Calculated properties

Crystal, Space group, Method, Result
tetragonal Ga₂Zn₃Cu₄, P4/mmm, r²SCAN, formation energy per atom -0.10 eV atom⁻¹
hexagonal Al₅Ag, P6̄2m, r²SCAN+SOC, volume 16.4 Å^3/atom
orthorhombic La₂MgSc, Pmm2, GGA-PBEsol, bulk modulus K 35 GPa
orthorhombic Al₂ZnPdIr₂Zr₃, Amm2, r²SCAN, volume 17.3 Å^3/atom
trigonal HfHg₃Se₂F₆, P3̄m1, r²SCAN, EFG Vzz (F) 3.52 ×10²¹ V/m²; asymmetry parameter of the electric field gradient at F 0.59
monoclinic Se₃S₂, Cc, r²SCAN and r²SCAN+rVV10, max. EO coefficient rij 5.68 pm/V; maximum n³r 80.8 pm/V; max. EO figure of merit n³r/εr (εr parallel to the field) 12.6 pm/V
orthorhombic SnZnTi, Amm2, r²SCAN, Bader volume averaged over Ti sites 12.4 Å^3; Bader volume averaged over Zn sites 16.6 Å^3; Bader volume averaged over Sn sites 24.1 Å^3
tetragonal Au₅GeSb₄, I4/mmm, r²SCAN, Bader volume averaged over Au sites 23.7 Å^3; Bader volume averaged over Ge sites 18.0 Å^3; Bader volume averaged over Sb sites 22.1 Å^3